compound, symmetry, case, functional, remark, result
C5H9LuN2O8, C2221, -, r2SCAN+rVV10, -, electron effective mass 5.70 m_0
LaZnFeTiO₆, #7, -, r2SCAN+U, -, convex hull distance ΔE_hull 89 meV atom⁻¹; density 5.54 g/cm3
Pb2AlTaO6, Fm-3m, -1% biaxial strain in the (001) plane, PBEsol, -, lowest Γ-point phonon frequency excluding acoustic modes (imaginary reported as negative) -52.51 cm^-1
LaPd₆Sn, #123, -, r2SCAN, -, bulk modulus B0 136 GPa
YV₂Fe₅Co₅, #44, -, r2SCAN, -, μ_0M_s 1.18 T; spin polarization at the Fermi level -34 %
PdAg3Zn4, Pmna, -, r2SCAN, -, "ε″ (interband, 3 eV) 10; ε″ (interband, 5 eV) 3.9"
Ag₄TiS₅, #79, -, r2SCAN shifted to the HSE06 gap, -, "calculated E_onset − Eg 0.17 eV; E_onset (direct absorption, α = 10/μm) 0.77 eV; direct contribution to the absorption coefficient at 589 nm 29 per μm; limiting efficiency of a 0.5-micrometre-thick solar cell based on the direct absorption spectrum 9.6 %"
K₃La₂PmTe₆, #12, -, r2SCAN+rVV10, 4f levels left out, "calculated direct band gap 2.16 eV; calculated Eg (with SOC) 1.53 eV; calculated direct gap Eg,dir with spin-orbit coupling included 2.05 eV"
MoPt2Ag, P4/mmm, -, HSE06, doubtful: it includes the strain energy of another functional's geometry, ΔEf -0.24 eV per atom
"Si₀.₇₅Ge₀.₂₁₈₇₅Sn₀.₀₃₁₂₅–Si heterointerface, coherently strained to (001)-oriented Si", -, -, HSE06 + SOC, -, electron barrier from Si₀.₇₅Ge₀.₂₁₈₇₅Sn₀.₀₃₁₂₅ into Si -0.059 eV; hole barrier from Si₀.₇₅Ge₀.₂₁₈₇₅Sn₀.₀₃₁₂₅ into Si 0.360 eV; calculated Eg(Si₀.₇₅Ge₀.₂₁₈₇₅Sn₀.₀₃₁₂₅) 0.821 eV; calculated Eg(Si) 1.123 eV
CoIr₂, #8, -, r2SCAN, -, single-crystal elastic constant C46 16.0 GPa
Pd₂AgAu, #74, -, r2SCAN, -, Ag-site Vzz 2.66 ×10²¹ V/m²; ηQ(Ag) 0.14